DFT results

GGA-PBEsol predicts that hexagonal WSi2 (P6222) has a conventional cell volume (Z = 3) of 119.7 Å³. r2SCAN meta-GGA gives α-stannous selenide a conventional cell volume (Z = 4) of 226.4 Å³. GGA-PBEsol gives BeCu$_{3}$Se$_{2}$Te$_{2}$ (C2, no. 5) a conventional cell volume (Z = 2) of 339.5 Å³. GGA-PBEsol gives AgAu3Hg4S4 (P-1) a conventional cell volume (12 atoms) of 283.3 Å³. HSE03 predicts that Y2MoWO8 (C2) has a conventional cell volume (24 atoms) of 290.6 Å³ and a volume per atom of 12.11 Å³. r2SCAN meta-GGA predicts that Y$_{6}$WO$_{12}$ (R-3, no. 148) has a conventional cell volume (hexagonal axes) of 769.5 Å³ and a number of atoms in the cell of 57. PBE+D3(BJ) gives inverse perovskite Ba$_{3}$PbO (Pm-3m, no. 221) a conventional cell volume of 169.2 Å³ and a number of formula units Z of 1. MACE-MPA-0+D3(BJ) (machine-learned potential) predicts that Rb$_{2}$PbO$_{3}$ (Pnma, no. 62) has a conventional cell volume (24 atoms) of 490.6 Å³. r2SCAN meta-GGA predicts that CsNaSi$_{2}$O$_{5}$ (Pna2$_{1}$, no. 33) has a conventional cell volume of 1131 Å³ and a number of formula units Z of 8. r2SCAN meta-GGA predicts that Ba$_{3}$Sr$_{3}$PuO$_{8}$ (R-3m, no. 166) has a conventional cell volume (hexagonal axes) of 887.4 Å³ and a number of atoms in the cell of 45. r2SCAN meta-GGA predicts that K4BeP2 (R-3m) has a conventional cell volume (hexagonal axes) of 675.7 Å³ and a number of formula units Z of 3. r2SCAN+rVV10 gives Cs2P2S6 (Immm) a conventional cell volume (20 atoms) of 588.2 Å³ and a volume per atom of 29.41 Å³. r2SCAN meta-GGA predicts that Na$_{2}$Ni$_{3}$S$_{4}$ (Fddd, no. 70) has a conventional cell volume (72 atoms) of 1298 Å³. GGA-PBEsol predicts that Hg$_{5}$Sn$_{3}$ (P4/mmm, no. 123) has a conventional cell volume (Z = 1) of 192.7 Å³ and a volume per atom of 24.09 Å³. GGA-PBEsol gives LiGaO2 (I-42d) a conventional cell volume (16 atoms) of 172.2 Å³. GGA-PBEsol predicts that SnGeSSe (R3m, no. 160) (remark: doubtful: it relaxed to a cell whose proportions differ from the given one's by over 8%) has a conventional cell volume (hexagonal axes) of 273.4 Å³ and a number of formula units Z of 3.